formula & space group & theory & result \\
\hline
monoclinic CoPt3CuNi3 & C2, No. 5 & MACE-MPA-0 (machine-learned potential) & volume of the conventional unit cell 415.5 Å³; number of formula units Z 4 \\
trigonal HfNb2N3 & P-3m1, No. 164 & PBE & unit cell volume 66.40 Å³; number of atoms in the cell 6 \\
rhombohedral NaIrF6 & R-3m, No. 166 & PBEsol & unit cell volume (hexagonal axes) 330.5 Å³; number of atoms in the cell 24 \\
monoclinic Sr2RhZn & P21/m, No. 11 & r2SCAN & cell volume V 226.2 Å³; number of atoms in the cell 8 \\
SnZn4O5 & R3m & PBE & cell volume (hexagonal axes, Z = 3) 407.8 Å³ \\
orthorhombic HfRuSi & Pnma, No. 62 & r2SCAN & volume of the unit cell (12 atoms) 189.0 Å³; volume per atom 15.75 Å³ \\
orthorhombic SrCdH4F8 & F222, No. 22 & SevenNet-l3i5 (machine-learned potential) & cell volume 666.3 Å³; number of formula units Z 4 \\
hexagonal LaPb2 & P6/mmm, No. 191 & PET-OMat-S (machine-learned potential) & unit cell volume (3 atoms) 97.16 Å³; volume per atom 32.39 Å³ \\
cubic LaB6 & Pm-3m, No. 221 & r2SCAN & volume of the conventional unit cell 71.60 Å³; number of formula units Z 1 \\
15R-ZnS & R3m, No. 160 & SevenNet-0+D3(BJ) (machine-learned potential) & volume of the conventional unit cell (hexagonal axes) 585.5 Å³; number of atoms in the cell 30 \\
urea phase IV (CH4N2O) & - & PET-MAD-S 1.6+D3(BJ) (machine-learned potential) & volume of the unit cell (Z = 2) 131.9 Å³ \\
hexagonal MoPt2 & P6/mmm, No. 191 & MACE-MPA-0 (machine-learned potential) & volume of the conventional unit cell (Z = 1) 46.62 Å³ \\
cubic Sc6Ir2O & Fm-3m, No. 225 & r2SCAN & volume of the unit cell 633.6 Å³; number of formula units Z 4; volume per atom 17.60 Å³ \\
tetragonal Sc2CN & P4/mmm, No. 123 & MACE-MPA-0 (machine-learned potential) & cell volume V (4 atoms) 49.38 Å³ \\
ZrNb2O7 & Pmmm & r2SCAN+rVV10 & conventional cell volume 122.5 Å³; number of atoms in the cell 10 \\
monoclinic FrV2Cl8 & C2/m, No. 12 & r2SCAN+U+rVV10 & conventional cell volume (Z = 2) 697.0 Å³ \\